Calculated properties

- Ca2Pt3CuAl4 (space group P-4m2): DFT (r2SCAN) reflectance (450 nm) 65 %, reflectance (550 nm) 68 %, reflectance (633 nm) 73 %, reflectance (650 nm) 73 %
- Sr5CaBi4 (space group C2/m): r2SCAN+rVV10 reflectance (450 nm) 39 %, reflectance (550 nm) 38 %, reflectance (633 nm) 37 %, reflectance (650 nm) 37 %
- Hf6N (space group P-31c): DFT (r2SCAN) reflectance (450 nm) 52 %, reflectance (550 nm) 51 %, reflectance (633 nm) 49 %, reflectance (650 nm) 50 %
- Y2Au4Al3 (space group Cmce): DFT (r2SCAN) reflectance (450 nm) 49 %, reflectance (550 nm) 60 %, reflectance (633 nm) 66 %, reflectance (650 nm) 66 %
- Y4As2PSe (space group P2/m): DFT (r2SCAN) reflectance (450 nm) 34 %, reflectance (550 nm) 30 %, reflectance (633 nm) 28 %, reflectance (650 nm) 28 %
- Sc3RhAl3Si2 (space group P-62m): DFT (r2SCAN) reflectance (450 nm) 50 %, reflectance (550 nm) 46 %, reflectance (633 nm) 51 %, reflectance (650 nm) 50 %
- Hf4AlC3 (space group P6_3/mmc): DFT (r2SCAN) reflectance (450 nm) 42 %, reflectance (550 nm) 51 %, reflectance (633 nm) 50 %, reflectance (650 nm) 49 %
- Au6InO8Cl (space group Fm-3m): DFT (r2SCAN) reflectance (450 nm) 29 %, reflectance (550 nm) 17 %, reflectance (633 nm) 13 %, reflectance (650 nm) 14 %
- Ti2Ge (space group P6_3/mmc): DFT (r2SCAN) reflectance (450 nm) 48 %, reflectance (550 nm) 52 %, reflectance (633 nm) 52 %, reflectance (650 nm) 53 %
- Hf2WRu5B2 (space group P4/mbm): DFT (r2SCAN) reflectance (450 nm) 56 %, reflectance (550 nm) 56 %, reflectance (633 nm) 59 %, reflectance (650 nm) 59 %
- Y2Pt2In (space group Cmmm): DFT (r2SCAN) reflectance (450 nm) 44 %, reflectance (550 nm) 50 %, reflectance (633 nm) 52 %, reflectance (650 nm) 52 %
- Ag2Au9Sb (space group P4/mmm): DFT (r2SCAN) reflectance (450 nm) 55 %, reflectance (550 nm) 65 %, reflectance (633 nm) 75 %, reflectance (650 nm) 77 %